DFT results

| Compound | Symmetry | Method | Result |
|---|---|---|---|
| copper iron disulfide | Pna2_1, #33 | r2SCAN meta-GGA | volume of the conventional unit cell 288.6 Å³; number of atoms in the cell 16 |
| Fe2GeSi | P2_1, #4 | DFT (PBEsol) | unit cell volume (8 atoms) 92.72 Å³ |
| Mg7Cd8GeSe8S8 | Cm | HSEsol | cell volume V (64 atoms) 1618 Å³ |
| ScHf3Si4 | Pm | r2SCAN meta-GGA | volume of the unit cell 137.0 Å³; number of atoms in the cell 8 |
| PtNb3Ta | Cm, #8 | r2SCAN meta-GGA | unit cell volume (Z = 2) 173.9 Å³ |
| scheelite-type NaIO4 | I41/a | r2SCAN meta-GGA | unit-cell volume (24 atoms) 334.6 Å³ |
| muriate of potash | - | r2SCAN+D3 | unit cell volume 242.8 Å³; number of formula units Z 4; volume per atom 30.35 Å³ |
| AsB3O6 | C2 | SevenNet-l3i5 (machine-learned potential) | unit-cell volume (20 atoms) 226.8 Å³; volume per atom 11.34 Å³ |
| hcp Cu | P63/mmc | LAK | conventional cell volume (2 atoms) 24.44 Å³; volume per atom 12.22 Å³ |
| CdNi4Sc | F-43m, #216 | SCAN | unit cell volume 312.1 Å³; number of formula units Z 4 |
| In2Ca2O5 | Ima2, #46 | DFT (PBEsol) | volume of the unit cell 505.3 Å³; number of formula units Z 4; volume per atom 14.04 Å³ |
| Mo2WNb | Fm-3m, #225 | DFT (PBE) | unit cell volume (Z = 4) 261.6 Å³; volume per atom 16.35 Å³ |